Calculated properties

Q: What does GFN1-xTB (tight binding) give for In5Al2P4As3 in R3m?
A: The unit-cell volume (hexagonal axes, 42 atoms) is 1051 Å³.

Task: estimate the r²SCAN+rVV10 result for HfH$_{2}$Te in R$\bar{3}$m, rhombohedral.
Answer: cell volume (hexagonal axes, 24 atoms) 350.4 Å³